Simulation summary

Crystal  Symmetry  Case  Method  Result
Sc2PtSi  No. 38  -  r²SCAN  interband ε2 at 0.5 eV 14; interband ε2 at 0.75 eV 27; interband ε2 at 1 eV 39; interband ε2 at 1.25 eV 30; interband ε2 at 1.5 eV 20; interband ε2 at 2 eV 20
Bi4CuSnIr7Te3Se8  No. 146  temperature: 600, bands: hse06, doping: 19  Boltzmann transport at a constant relaxation time (r2SCAN's bands fitted to HSE06's, with spin-orbit coupling)  Seebeck coefficient at 600 K and a hole concentration of 10¹⁹ cm⁻³ in the constant relaxation time approximation 519 μV K⁻¹; transport effective mass at a hole density of 10¹⁹ cm⁻³ and 600 K 3.02 mₑ; Fermi surface complexity factor at a hole concentration of 10¹⁹ cm⁻³ and 600 K 0.9; maximum p-type power factor at 600 K (τ = 10 fs) 14.3 μW/(cm K²); best-axis power factor S²σ at optimal hole doping at 600 K for a relaxation time of 10 fs 18.7 μW/(cm K²); p-type power factor anisotropy at 600 K (best-axis peak over worst-axis value at the same doping) 1.6
C9H4FeN2O4  P21/c  -  r2SCAN+rVV10  hydrostatic pressure coefficient of the energy gap -24.7 meV/GPa; computed ∂Eg/∂(ln V) 0.64 eV; computed logarithmic volume derivative of the minimum direct bandgap 0.53 eV; normalized volume derivative of the magnetic moment, (V/M)(dM/dV) 0.01; bulk modulus B 26.0 GPa
Ba2Ca2Ni3C5  C2/m  -  r²SCAN  average volume per atom 18.0 Å³ per atom
LaHfAu2Ga2  No. 187  -  r²SCAN  electric field gradient Vzz at La -6.98 ×10²¹ V/m²; η of the EFG at La 0.00; unsigned quadrupole coupling constant (QCC) of La 34.8 MHz; highest nuclear quadrupole resonance frequency of lanthanum 7.45 MHz; η of the EFG at Hf 0.00
mercury diiodide  No. 36  -  r2SCAN+SOC  SOC-induced valence-band spin splitting 2 meV; conduction-electron spin splitting 10 meV; conduction-band spin-splitting coefficient α 0.18 eV Å
Rb2SrUSe4  No. 10  -  r2SCAN+rVV10  net magnetic moment μ 0.25 μB per atom
Ba2Ca2ZnCd  No. 6  -  GGA-PBEsol  enthalpy of mixing ΔH_mix from the Cmcm end members BaCaZn and BaCaCd 5.459 meV atom⁻¹
SrCaO2  No. 123  -  r²SCAN  per-axis rms displacement of Sr atoms from equilibrium at 0 K 0.037 Å; per-axis rms displacement of Ca atoms from equilibrium at 0 K 0.049 Å; per-axis rms displacement of O atoms from equilibrium at 0 K 0.063 Å
C10H6CoN6NaO8  P-1  -  r2SCAN+rVV10  net magnetic moment μ 0.00 μB per atom
GdBiI6  No. 5  -  r2SCAN+rVV10  average volume per atom 43.3 Å³ per atom
PbNb2O6  C2/c  -  G0W0@r2SCAN, with spin-orbit coupling where it matters, averaged at 300 K, over all directions  avg. mh* at the G0W0 level 2.65 mₑ